Task: estimate the r²SCAN result for RbAgGe$_2$ [P4/mmm].
Answer: unit-cell volume (Z = 1) 193.7 Å³

Task: estimate the GGA-PBE result for MgGeTi2O6 [R3].
Answer: volume of the unit cell (hexagonal axes) 338.1 Å³ and number of formula units Z 3